Calculated properties

DFT (PBEsol) run on InAuO2 (P6_3/mmc, No. 194) finished: cell volume (8 atoms) = 117.1 Å³
HSE06 hybrid DFT run on Rb2CaCl2Br2 (I4/mmm, No. 139) finished: volume of the conventional unit cell (14 atoms) = 505.4 Å³